When Ba3AlN3 (P2_1/c) is calculated with r2SCAN+rVV10, the calculated electronic band gap is 1.49 eV.
We ran PBE+D3 on hexagonal Ti5Si3 and found that its spin moment per Ti atom is 0.00 μ_B.
When Co2RhGa4 (I4/mmm) is calculated with r2SCAN, the bulk modulus K is 154 GPa.
We ran HSE06 on Rh3Cu2 (R-3m) and found that its D(E) averaged from about 0.2 eV below to about 0.2 eV above E_F is 0.712 states/eV per atom, its shear modulus (VRH average) is 104.4 GPa, its isotropic Young's modulus in the Voigt–Reuss–Hill (VRH) scheme is 268.7 GPa, its C11 is 400.4 GPa, its C12 is 133.7 GPa and its C13 is 119.4 GPa.
When AgCuIn2Se4(101) (I-42m) (terminated by a half layer of Ag, with Se beneath) is calculated with r2SCAN+rVV10, the mean tensile surface stress (τ_11 + τ_22)/2 is 0.3 N/m.
We ran r2SCAN on ZrPN3 (C2/c) and found that its electron polaron coupling constant α is 1.28, its conduction-band polaron binding energy is 104 meV, its electron polaron mass is 1.0 m_0, its valence-band Fröhlich constant is 1.66, its hole polaron binding energy is 138 meV and its hole-polaron mass m_pol is 1.9 m_0.
We ran r2SCAN+rVV10 with HSE06 band edges on Sn on Ca's site in Ca5Sn2As6 (Pbam) (site 4g at 0.12 0.24 0, in the growth that favours it most) (remark: further charges may be stable) and found that its defect formation energy of the +2 charge state for E_F at the valence band edge is 0.87 eV, its defect formation energy of the +1 charge state for E_F at the valence band edge is 0.70 eV and its defect formation energy of the 0 charge state for E_F at the valence band edge is 0.68 eV.
We ran PBEsol on Ti3VFe4(110) (P4/mmm) (film thickness 6.1 Å) and found that its WF is 4.60 eV.
When Rb3PO4 (Pnma) is calculated with r2SCAN, the high-frequency dielectric constant ε_∞ is 2.42, the ionic dielectric constant is 4.26, the refractive index n is 1.56, the optical anisotropy Δn is 0.005, the normal-incidence reflectance below the band gap is 0.047 and the high-frequency polarizability α_∞ is 11.7 Å³ per formula unit.
When C8H16MnN8O6 (P2_1/c) is calculated with r2SCAN+rVV10, the E_form is -0.45 eV per atom.
We ran r2SCAN on Co2Ni5Pd2 (C2/m) and found that its average volume of cobalt atoms by Bader partitioning is 10.5 Å3, its average volume of nickel atoms by Bader partitioning is 10.9 Å3 and its average volume of palladium atoms by Bader partitioning is 14.7 Å3.
When CaB12H12 (C2/c) is calculated with HSE06, the high-frequency dielectric constant ε_∞ is 3.02, the refractive index n is 1.74, the optical anisotropy Δn is 0.026, the normal-incidence reflectance below the band gap is 0.073 and the high-frequency polarizability α_∞ is 22.2 Å³ per formula unit.
We ran r2SCAN on SmCoC2 (Cc) and found that its elastic stiffness constant C44 is 76.4 GPa, its elastic stiffness constant C55 is 75.1 GPa, its elastic stiffness constant C66 is 107 GPa, its elastic stiffness constant C15 is 2.8 GPa, its elastic stiffness constant C25 is -0.7 GPa and its elastic stiffness constant C35 is 3.9 GPa.
We ran r2SCAN+rVV10 on massicot (PbO) and found that its dω_max/dP is -8.6 cm-1/GPa, its mode Grüneisen parameter γ(ω_max) is -0.48, its smallest Gruneisen parameter of phonon modes at 50 cm-1 and above is -0.48 and its bulk modulus of elasticity is 25 GPa. When it is measured, the bulk modulus is 23 GPa (massicot, isothermal).
When TiMn2O6(10-10) (P-31m) (film thickness 12.4 Å) is calculated with PBEsol (remark: not the ground state), the maximum local spin moment is 2.428 μ_B.
When Al5PAs3Sb (R3m) is calculated with PET-OMat-S+D3(BJ) (machine-learned potential), the E_form is -0.34 eV per atom.